RuNbGe [P-6m2, hexagonal] | SCAN | volume: 15 Å³ per atom
SnBa2Ge [C2, monoclinic] | GGA-PBEsol | volume: 35 Å³ per atom
ZnSr2O3 [Pnma, orthorhombic] | HSE06 | volume: 15 Å³ per atom
Gd2Mn2O7 [C2/m] | GGA-PBEsol | volume: 14 Å³ per atom
Pt3TeS2Se3 [Cm] | rVV10 | volume: 22 Å³ per atom
Al2CuNi3Ti2 [P3m1, trigonal] | r²SCAN | volume: 13 Å³ per atom
Pt3Th [Pm-3m, cubic] | r²SCAN | volume: 19 Å³ per atom
Cs3Rb2CuSb2 [R-3m] | r2SCAN+rVV10 | volume: 42 Å³ per atom